DFT results

According to DFT (r2SCAN), CsLuF4 [Cmcm] has an EFG Vzz (Cs) of -7.27 ×10²¹ V/m², a ηQ(Cs) of 0.46, a magnitude of the Cs quadrupole coupling constant of 0.603 MHz, a frequency of the uppermost Cs NQR line of 0.126 MHz, an EFG Vzz (Lu) of -18.7 ×10²¹ V/m² and a ηQ(Lu) of 0.04.
According to r2SCAN+rVV10, Tl2BaSnSe4 [I-42m] has a formation energy per atom of -0.97 eV per atom.
At the DFT (r2SCAN) level, Fe on Si's site in amorphous La2Si2O7 (mean over sites, Fermi level at the valence band's top, against bcc Fe and Si) (remark: the same calculation in HSE06 failed its lab check; a learned potential made the glass) shows an E_form for charge state 0 of 5.55 eV, an E_form for charge state -1 of 6.90 eV, an E_form for charge state -2 of 10.18 eV and an E_form for charge state -3 of 14.55 eV.
According to HSE06+SOC, Ba2TeSe5 [Cm] has a ratio of electrical conductivity to relaxation time at 600 K without doping of 0.00048 ×10¹⁸ per Ω m s and a ratio of electrical conductivity to relaxation time at 900 K without doping of 0.024 ×10¹⁸ per Ω m s.
At the DFT (r2SCAN) level, Dy5Ni2In4 [Pbam] (remark: metallic, and in good metals electrons carry most of the heat) shows a bulk-to-shear modulus ratio of 1.85, a longitudinal speed of sound of 3.72 km/s, a transverse speed of sound of 2.09 km/s, a Debye sound velocity vD of 2.32 km/s, a T_Debye of 243 K and a theoretical minimum κL of 0.54 W/(m·K).
At the r2SCAN+rVV10 level, Cs2US2F2 [C2/m] shows a highest spin moment in any atom-centred sphere of 1.63 Bohr magnetons.
At the DFT (r2SCAN) level, FeTh2Se5 [C2/c] (temperature: 600 K) shows a κL of 0.74 W/(m·K), a lattice thermal conductivity κ_pure of isotopically pure material of 0.74 W/(m·K), a phonon thermal conductivity for a grain size of 100 nm of 0.67 W/(m·K), a lattice thermal diffusivity (D_lat) of 0.45 mm²/s, a constant-volume volumetric heat capacity ρc_v of 1.66 MJ/(m³ K) and an anharmonic phonon linewidth as a percentage of phonon frequency (weighted by heat capacity) of 6.3.
At the DFT (r2SCAN) level, RaMg2H6 [P4/mmm] shows a mean atoms-in-molecules (AIM) charge on Ra of 1.42 e, a mean atoms-in-molecules (AIM) charge on Mg of 1.67 e and a mean atoms-in-molecules (AIM) charge on H of -0.79 e.